First-principles data

formula; space group; system; method; remark; result
CaV2O6; C2/m; interstitial Ca; r2SCAN with HSE06 band edges; further charges may be stable; "(+1/+2) double donor level above the valence band 3.19 eV; (+1/+2) double donor level below the conduction band 1.32 eV"
BaLa2PtO5; P4/mbm; Pt vacancy; r2SCAN with HSE06 band edges; further charges may be stable; "(-1/+2) transition level above the valence band 0.14 eV; (-1/+2) transition level below the conduction band 3.53 eV; (-2/-1) double acceptor level above the valence band 0.56 eV; (-2/-1) double acceptor level below the conduction band 3.11 eV"
PbSb2O6-type CaSb2O6; P-31m; Fe on Sb's site; r2SCAN with HSE06 band edges; further charges may be stable; "(0/+1) donor level above the valence band 0.79 eV; (0/+1) donor level below the conduction band 3.99 eV; (-1/0) acceptor level above the valence band 2.97 eV; (-1/0) acceptor level below the conduction band 1.81 eV; (-2/-1) double acceptor level above the valence band 3.65 eV; (-2/-1) double acceptor level below the conduction band 1.13 eV"
wurtzite AlN; P63mc; Y–Be defect pair (Y_Al–Be_Al); r2SCAN meta-GGA; the host may rearrange around Be_Al–Y_Al(+1); (0/+1) donor level above the valence band -0.15 eV
BaLa2O4; Fd-3m; Ba vacancy; r2SCAN with HSE06 band edges; -; "(+1/+2) double donor level above the valence band 0.56 eV; (+1/+2) double donor level below the conduction band 4.28 eV; (0/+1) donor level above the valence band 1.11 eV; (0/+1) donor level below the conduction band 3.73 eV; (-2/-1) double acceptor level above the valence band 1.36 eV; (-2/-1) double acceptor level below the conduction band 3.47 eV"
Cu2S; P43212; H interstitial defect; HSE06 hybrid DFT; -; "(0/+1) donor level above the valence band 0.40 eV; (0/+1) donor level below the conduction band 1.33 eV; (-1/0) acceptor level above the valence band 1.11 eV; (-1/0) acceptor level below the conduction band 0.63 eV"
o-HfO2; Pca21; Si–Sc defect pair (Si_Hf–Sc_Hf); PBE0; the host may rearrange around Sc_Hf–Si_Hf(+1); (0/+1) donor level above the valence band 0.98 eV
hexagonal BN; -; Mg–C defect pair (Mg_B–C_N); r2SCAN meta-GGA; C_N–Mg_B(-1) has rearranged away from the named sites; (-1/0) acceptor level above the valence band 1.74 eV
CaY2O4; Cmcm; F dopant on an O site, 4c site (0, 0.47, 0.25); r2SCAN with HSE06 band edges; further charges may be stable; "(0/+1) donor level above the valence band 4.70 eV; (0/+1) donor level below the conduction band 0.02 eV"
Mg2SeS; P3m1; H interstitial defect; r2SCAN with HSE06 band edges; -; "(-1/+1) transition level above the valence band 2.29 eV; (-1/+1) transition level below the conduction band 1.56 eV"
α-GaN; -; S–C defect pair (S_N–C_Ga); r2SCAN meta-GGA; -; (+1/+2) double donor level above the valence band 1.85 eV
RbVO(P2O7); P21/c; Ti dopant on a vanadium site; HSE06 hybrid DFT; -; "(0/+1) donor level above the valence band 1.18 eV; (0/+1) donor level below the conduction band 2.31 eV; (-1/0) acceptor level above the valence band 1.59 eV; (-1/0) acceptor level below the conduction band 1.90 eV"
Ba3SrSb2O9; P-1; Sr vacancy, site 1b at 0 0 0.5; r2SCAN with HSE06 band edges; -; "(+3/+4) transition level above the valence band 0.62 eV; (+3/+4) transition level below the conduction band 4.50 eV; (+2/+3) triple donor level above the valence band 0.91 eV; (+2/+3) triple donor level below the conduction band 4.21 eV; (+1/+2) double donor level above the valence band 0.97 eV; (+1/+2) double donor level below the conduction band 4.16 eV"
cubic InAs; F-43m; B dopant on an As site; r2SCAN+rVV10 with HSE06 band edges; further charges may be stable; "(-1/0) acceptor level above the valence band 0.10 eV; (-1/0) acceptor level below the conduction band 0.32 eV; (-2/-1) double acceptor level above the valence band 0.30 eV; (-2/-1) double acceptor level below the conduction band 0.13 eV"
CuAlS2; P-4m2; Cu vacancy; r2SCAN with HSE06 band edges; -; "(-1/0) acceptor level above the valence band 0.23 eV; (-1/0) acceptor level below the conduction band 2.53 eV"
Al7BN8; Cm; Cr dopant on an Al site, 4b site (0.34, 0.24, 0.17); DD-RSH-CAM; -; "(-1/0) acceptor level above the valence band 3.83 eV; (-1/0) acceptor level below the conduction band 2.14 eV; (-2/-1) double acceptor level above the valence band 5.24 eV; (-2/-1) double acceptor level below the conduction band 0.72 eV; (-3/-2) triple acceptor level above the valence band 5.77 eV; (-3/-2) triple acceptor level below the conduction band 0.19 eV"